ZnCo2SbO6 [P1, no. 1]
functional: r2SCAN+U
magnetic moment: 0.00 μB/atom

MnGeO4 [I4_1md, no. 109]
functional: r²SCAN
magnetic moment: 0.00 μB/atom

olivine-type Mg2GeS4, antimony incorporated on the germanium sublattice (Sb_{Ge})
functional: r2SCAN with HSE06 band edges
emission width at 300 K (hole capture at charge 0): 0.47 eV

CaZnIn [C2/m, no. 12]
functional: r²SCAN
calculated band gap: 0.00 eV